First-principles data

BaAuS6 in P-1 | r²SCAN+rVV10 | elastic constant C44: 10.4 GPa | elastic constant C55: 19.5 GPa | elastic constant C66: 16.7 GPa | elastic constant C14: -1.9 GPa | elastic constant C15: -9.3 GPa | elastic constant C16: 0.0 GPa
EuYSi4N7 in P63mc | r2SCAN | average volume of europium atoms by Bader partitioning: 18.9 Å³ | average volume of yttrium atoms by Bader partitioning: 11.9 Å³ | average volume of silicon atoms by Bader partitioning: 3.4 Å³ | average volume of nitrogen atoms by Bader partitioning: 15.6 Å³
rock-salt SrS in Fm-3m, (001) face, 12.0 Å slab | r2SCAN | ⟨dNN⟩: 2.988 Å | height difference between the highest and lowest nuclei in the film: 9.073 Å | minimum nearest-neighbour distance: 2.964 Å
CaHfTiIr2 in I-4m2 | r2SCAN | reflectance at 450 nm: 44 % | reflectance at 550 nm: 43 % | reflectance at 633 nm: 46 % | reflectance at 650 nm: 47 %
MnCo2In3 in P4/mmm | MACE-MPA-0 (machine-learned potential) (remark: without LO-TO splitting) | maximum zone-center phonon frequency (no LO-TO splitting): 173 1/cm
rutile GeO2 in P42/mnm, electrons | PBEsol on HSE06 bands | total DOS mass md* at T = 300 K: 0.28 m0 | effective DOS at 300 K: 0.36 ×10¹⁹ per cm³ | calculated Seebeck coefficient S at 300 K and 1 × 10¹⁸ cm⁻³: -280 uV/K | modeled (S²σ)_max at 300 K: 6.0 μW/(cm K²) | clamped-ion dielectric permittivity ε(∞): 3.90 | static dielectric constant: 14.0
CaAs2O6 in P-31m, W at the As position | r²SCAN with HSE06 band edges (remark: further charges may be stable) | ε(+/0) − Ev: 3.68 eV | Ec − ε(+/0): 2.03 eV
YMoB3 in P21/m | r2SCAN | Y 4d PDOS per atom integrated over occupied states: 2.1 | centroid of the occupied Y 4d PDOS (EF = 0): -2.93 eV | Mo 4d PDOS per atom integrated over occupied states: 5.1 | centroid of the occupied Mo 4d PDOS (EF = 0): -3.29 eV | B 2p PDOS per atom integrated over occupied states: 2.4 | centroid of the occupied B 2p PDOS (EF = 0): -4.65 eV